Calculated properties

Within DFT (r2SCAN), tetragonal Sr<sub>2</sub>Au<sub>4</sub>Zn<sub>3</sub>Si (P-4m2) is found to have a σ<sub>abs</sub>/V for a small spherical nanoparticle in water at λ = 400–700 nm of 19 μm²/μm³ and a σ<sub>abs</sub>/V for a small spherical nanoparticle in water at λ = 700–1350 nm of 4.0 μm²/μm³.
hexagonal SrCaSn (P6<sub>3</sub>/mmc) was studied in DFT (r2SCAN), where its σ<sub>abs</sub>/V for a small spherical nanoparticle in water at λ = 400–700 nm equals 17 μm²/μm³ and its σ<sub>abs</sub>/V for a small spherical nanoparticle in water at λ = 700–1350 nm equals 2.5 μm²/μm³.
Within r2SCAN+rVV10, trigonal Bi<sub>3</sub>AuSe<sub>2</sub> (P-3m1) is found to have a σ<sub>abs</sub>/V for a small spherical nanoparticle in water at λ = 400–700 nm of 11 μm²/μm³ and a σ<sub>abs</sub>/V for a small spherical nanoparticle in water at λ = 700–1350 nm of 3.0 μm²/μm³.
tetragonal La<sub>4</sub>Co<sub>2</sub>Rh (I-42d) was studied in DFT (r2SCAN), where its σ<sub>abs</sub>/V for a small spherical nanoparticle in water at λ = 400–700 nm equals 13 μm²/μm³ and its σ<sub>abs</sub>/V for a small spherical nanoparticle in water at λ = 700–1350 nm equals 3.4 μm²/μm³.
Within DFT (r2SCAN), CaCuAu4Ga2 (R-3m) is found to have a σ<sub>abs</sub>/V for a small spherical nanoparticle in water at λ = 400–700 nm of 22 μm²/μm³ and a σ<sub>abs</sub>/V for a small spherical nanoparticle in water at λ = 700–1350 nm of 2.9 μm²/μm³.
cubic Zr<sub>2</sub>TcPd (Fm-3m) was studied in DFT (r2SCAN), where its σ<sub>abs</sub>/V for a small spherical nanoparticle in water at λ = 400–700 nm equals 14 μm²/μm³ and its σ<sub>abs</sub>/V for a small spherical nanoparticle in water at λ = 700–1350 nm equals 4.4 μm²/μm³.
rhombohedral YIn<sub>3</sub>Te<sub>4</sub> (R-3m) was studied in r2SCAN+rVV10, where its σ<sub>abs</sub>/V for a small spherical nanoparticle in water at λ = 400–700 nm equals 6.9 μm²/μm³ and its σ<sub>abs</sub>/V for a small spherical nanoparticle in water at λ = 700–1350 nm equals 5.0 μm²/μm³.
tetragonal MgNb<sub>2</sub>Rh<sub>2</sub> (P4/mbm) was studied in DFT (r2SCAN), where its σ<sub>abs</sub>/V for a small spherical nanoparticle in water at λ = 400–700 nm equals 11 μm²/μm³ and its σ<sub>abs</sub>/V for a small spherical nanoparticle in water at λ = 700–1350 nm equals 4.0 μm²/μm³.
Within DFT (r2SCAN), rhombohedral PaPu<sub>2</sub>Zn<sub>6</sub> (R-3m) is found to have a σ<sub>abs</sub>/V for a small spherical nanoparticle in water at λ = 400–700 nm of 13 μm²/μm³ and a σ<sub>abs</sub>/V for a small spherical nanoparticle in water at λ = 700–1350 nm of 3.5 μm²/μm³.
monoclinic La<sub>2</sub>RhGa<sub>3</sub> (Cm) was studied in DFT (r2SCAN), where its σ<sub>abs</sub>/V for a small spherical nanoparticle in water at λ = 400–700 nm equals 16 μm²/μm³ and its σ<sub>abs</sub>/V for a small spherical nanoparticle in water at λ = 700–1350 nm equals 4.9 μm²/μm³.
tetragonal CoIr<sub>2</sub> (I4/mmm) was studied in DFT (r2SCAN), where its σ<sub>abs</sub>/V for a small spherical nanoparticle in water at λ = 400–700 nm equals 8.2 μm²/μm³ and its σ<sub>abs</sub>/V for a small spherical nanoparticle in water at λ = 700–1350 nm equals 2.0 μm²/μm³.
AuZrTe2 (Amm2) was studied in r2SCAN+rVV10, where its σ<sub>abs</sub>/V for a small spherical nanoparticle in water at λ = 400–700 nm equals 13 μm²/μm³ and its σ<sub>abs</sub>/V for a small spherical nanoparticle in water at λ = 700–1350 nm equals 6.4 μm²/μm³.